Computed values

Within HSE06 with spin–orbit coupling, electrons in the conduction band of Ba5N6Ti2 (#2) is found to have a max. power factor/τ (T = 300 K) of 4.6 ×10¹⁰ W/(m K² s), a max. power factor/τ (T = 600 K) of 11 ×10¹⁰ W/(m K² s) and a max. power factor/τ (T = 900 K) of 17 ×10¹⁰ W/(m K² s).
Within r²SCAN+rVV10, InS2 (C2/m) (no spin) is found to have an average volume per atom of 22.8 A^3/atom.
Within DFT (r2SCAN), CaLaNO (#57) is found to have a Vzz(Ca) of 2.85 ×10²¹ V/m², a calcium electric field gradient (EFG) asymmetry parameter of 0.37, a Ca NQCC (absolute value) of 2.81 MHz, a highest nuclear quadrupole resonance frequency of calcium of 0.593 MHz, a Vzz(La) of 13.7 ×10²¹ V/m² and a lanthanum electric field gradient (EFG) asymmetry parameter of 0.78.
KYGeS3 (P21/m) was studied in r²SCAN+rVV10, where its number of electrons in occupied 3p states per S atom equals 4.8 and its DOS-weighted average of E − E_VBM over occupied S 3p states equals -2.53 eV.
A (110) slab of Mg2MnN4Sr (#31) (top layer Sr, then N) was studied in DFT (r2SCAN), where its work function φ equals 2.14 eV.
Within r²SCAN+rVV10, Ce3Rb4S8Sm (#166) is found to have a ΔEf of -2.13 eV atom⁻¹.
Mo3Se6Te2W (#156) was studied in r²SCAN+rVV10, where its bulk/shear modulus ratio equals 1.40, its speed of longitudinal sound waves equals 3.51 km/s, its transverse acoustic velocity equals 2.13 km/s, its average acoustic velocity equals 2.35 km/s, its Debye characteristic temperature equals 250 K and its minimum lattice thermal conductivity κ_min equals 0.55 W/mK.
CTe2Y3 (#71) was studied in r²SCAN+rVV10, where its lightness (L*) equals 65, its CIELAB a* (+ red, − green) equals -2, its CIELAB b* equals 1 and its C* value in CIELAB color space equals 3.
the interface of β-Al1.25In0.25Ga0.5O3 with β-(Al0.75Ga0.25)2O3, coherently strained to (010)-oriented β-Al0.5Ga1.5O3 was studied in a dielectric-dependent hybrid with spin–orbit coupling, where its conduction band step from β-Al1.25In0.25Ga0.5O3 to β-(Al0.75Ga0.25)2O3 equals 0.757 eV, its calculated energy gap of β-Al1.25In0.25Ga0.5O3 equals 6.02 eV and its calculated energy gap of β-(Al0.75Ga0.25)2O3 equals 6.78 eV.
As4CrMn2 (#12) was studied in DFT (r2SCAN), where its μ_Cr equals 2.70 Bohr magnetons and its μ_Mn equals 3.30 Bohr magnetons.
CoCr2Se4 (#227) was studied in DFT (r2SCAN), where its number of electrons in occupied 3d states per Co atom equals 7.4, its DOS-weighted average of E − E_VBM over occupied Co 3d states equals -2.90 eV, its number of electrons in occupied 3d states per Cr atom equals 4.7, its DOS-weighted average of E − E_VBM over occupied Cr 3d states equals -2.40 eV, its number of electrons in occupied 4p states per Se atom equals 4.7 and its DOS-weighted average of E − E_VBM over occupied Se 4p states equals -3.24 eV.
Ni3S2Se2Sn (#5) was studied in DFT (r2SCAN), where its number of electrons in occupied 3d states per Ni atom equals 8.7, its EF-referenced center of mass of the occupied Ni 3d partial DOS equals -2.22 eV, its number of electrons in occupied 5s states per Sn atom equals 1.4, its EF-referenced center of mass of the occupied Sn 5s partial DOS equals -8.21 eV, its number of electrons in occupied 5p states per Sn atom equals 2.0 and its number of electrons in occupied 4p states per Se atom equals 4.6.
Within DFT (r2SCAN), ordered Hf0.5Ti0.5Ir (#63) is found to have a number of electrons in occupied 5d states per Hf atom of 3.0, an EF-referenced center of mass of the occupied Hf 5d partial DOS of -3.37 eV, a number of electrons in occupied 3d states per Ti atom of 2.8, an EF-referenced center of mass of the occupied Ti 3d partial DOS of -2.68 eV, a number of electrons in occupied 5d states per Ir atom of 8.0 and an EF-referenced center of mass of the occupied Ir 5d partial DOS of -3.44 eV.
AlGaN3Sc (#44) ((001)-plane biaxial strain: -1%) was studied in MACE-MPA-0 (machine-learned potential), where its average volume per atom equals 9.8 A^3/atom.
NiP3Rh4Y2 (#115) was studied in DFT (r2SCAN), where its number of electrons in occupied 4d states per Y atom equals 2.1, its EF-referenced center of mass of the occupied Y 4d partial DOS equals -3.04 eV, its number of electrons in occupied 3d states per Ni atom equals 8.8, its EF-referenced center of mass of the occupied Ni 3d partial DOS equals -1.97 eV, its number of electrons in occupied 4d states per Rh atom equals 8.2 and its EF-referenced center of mass of the occupied Rh 4d partial DOS equals -3.50 eV.
Within r²SCAN+rVV10, PbI2 (Pnnm) is found to have a shear elastic modulus of 6 GPa and a tensile modulus of 18 GPa. In experiments on PbI2 (CdI2 type, P-3m1), the shear modulus is 6.59 GPa (298 K, Hill average from single-crystal constants, Brillouin scattering).